Within r2SCAN meta-GGA, CaNb3O6 (space group Immm, #71) is found to have an αa (300 K) of 5.4 ×10⁻⁶ K⁻¹, an αb (300 K) of 11.2 ×10⁻⁶ K⁻¹ and a linear thermal expansion coefficient along the c axis at 300 K of 3.2 ×10⁻⁶ K⁻¹.
WCoP2 (space group P63/mmc, #194) was studied in r2SCAN meta-GGA, where its αa (300 K) equals 5.3 ×10⁻⁶ K⁻¹, its αb (300 K) equals 5.3 ×10⁻⁶ K⁻¹ and its linear thermal expansion coefficient along the c axis at 300 K equals 9.1 ×10⁻⁶ K⁻¹.
Within r2SCAN meta-GGA, Zr2Cu (space group I4/mmm) is found to have an αa (300 K) of 10.8 ×10⁻⁶ K⁻¹, an αb (300 K) of 10.8 ×10⁻⁶ K⁻¹ and a linear thermal expansion coefficient along the c axis at 300 K of 4.7 ×10⁻⁶ K⁻¹.
Within r2SCAN meta-GGA, α-Ga is found to have an αa (300 K) of 31.0 ×10⁻⁶ K⁻¹, an αb (300 K) of 13.4 ×10⁻⁶ K⁻¹ and a linear thermal expansion coefficient along the c axis at 300 K of 10.6 ×10⁻⁶ K⁻¹. When it is measured, the linear thermal expansion coefficient is 18 10⁻⁶/K (α, orthorhombic, 293 K).
Within r2SCAN meta-GGA, Ba4IrO6 (space group R-3c, #167) is found to have an αa (300 K) of 13.3 ×10⁻⁶ K⁻¹, an αb (300 K) of 13.3 ×10⁻⁶ K⁻¹ and a linear thermal expansion coefficient along the c axis at 300 K of 8.9 ×10⁻⁶ K⁻¹.
Within r2SCAN+U, SrV3O7 (space group Pnma, #62) is found to have an αa (300 K) of 22.0 ×10⁻⁶ K⁻¹, an αb (300 K) of 1.9 ×10⁻⁶ K⁻¹ and a linear thermal expansion coefficient along the c axis at 300 K of 1.9 ×10⁻⁶ K⁻¹.